The (110) surface of AlVO4 (C2221) (ending in O over AlVO2) was studied in r²SCAN, where its O surface-atom displacement along the outward normal, referenced to the slab center equals -0.08 angstrom.

a C15 YIr2(100) slab (No. 227) (top layer a half layer of Y, then 2 Ir) was studied in r²SCAN, where its Y surface-atom displacement along the outward normal, referenced to the slab center equals -0.20 angstrom.

Within r²SCAN, the (100) surface of ZrGe2O6 (C2/c) (ending in O over Ge, O and O) is found to have an O surface-atom displacement along the outward normal, referenced to the slab center of 0.00 angstrom.

a Zr6CO(10-10) slab (No. 155) (top layer Zr6CO, then Zr6CO) was studied in r²SCAN, where its O surface-atom displacement along the outward normal, referenced to the slab center equals -0.19 angstrom and its C surface-atom displacement along the outward normal, referenced to the slab center equals -0.31 angstrom.

Within r²SCAN, the (010) surface of wolframite-type ScTaO4 (P2/c) (ending in 2 O over Sc) is found to have an O surface-atom displacement along the outward normal, referenced to the slab center of 0.02 angstrom.

an Au2HfAl(100) slab (No. 225) (top layer a half layer of Au, then HfAl) was studied in r²SCAN, where its Au surface-atom displacement along the outward normal, referenced to the slab center equals -0.27 angstrom.

Within r2SCAN+rVV10, the (110) surface of SrGaAlTe4 (P4/nbm) (ending in half a plane of Sr over Te) is found to have a Sr surface-atom displacement along the outward normal, referenced to the slab center of -0.68 angstrom.

Within r²SCAN, the (10-1) surface of K3La(AsO4)2 (P21) (ending in O over KO2) is found to have an O surface-atom displacement along the outward normal, referenced to the slab center of -0.08 angstrom.

Within r²SCAN, the (101) surface of CmSi2 (I41/amd) (ending in Cm over Si) is found to have an outer atoms move out from slab middle (Cm) of -0.35 Å.

Within r2SCAN+rVV10, a Cs2GeSe4(11-1) slab (No. 12) (top layer Cs, then Se) is found to have a Cs surface-atom displacement along the outward normal, referenced to the slab center of -0.15 angstrom.

Within r²SCAN, a Tb5Si3B(0001) slab (No. 193) (top layer a half layer of Tb2B, then Tb3Si3) is found to have a Tb surface-atom displacement along the outward normal, referenced to the slab center of -0.03 angstrom and a B surface-atom displacement along the outward normal, referenced to the slab center of -1.70 angstrom.

The (001) surface of EuCuIn4 (Cmcm) (ending in half a plane of In over In and EuCuIn) was studied in r²SCAN, where its In surface-atom displacement along the outward normal, referenced to the slab center equals -0.31 angstrom.